Simulation summary

HgThMoSe6 (space group P1) by r2SCAN+rVV10 => cell volume V 1971 Å³, number of atoms in the cell 72
PbSi7C8 (space group P-4m2) by GFN1-xTB (tight binding) => unit cell volume (Z = 1) 190.3 Å³
GaAl7N8 (space group P3m1) by PBEsol => cell volume V 169.2 Å³, number of formula units Z 1
Ba2PbSnF8 (space group P4mm) by PBE+D3(BJ) => unit-cell volume (Z = 1) 211.8 Å³
Pb2Te3 (space group C2/c) by r2SCAN+rVV10 => unit cell volume (Z = 4) 680.6 Å³
Y2Tc2O7 (space group Fd-3m) by r2SCAN => cell volume V (Z = 8) 1067 Å³
LiH (lithium hydride) (space group Fm-3m) by r2SCAN+D4 => volume of the conventional unit cell (Z = 4) 63.54 Å³
Sr2FeWO6 (strontium iron tungstate) (space group P-1) by r2SCAN+U => volume of the unit cell (Z = 2) 253.0 Å³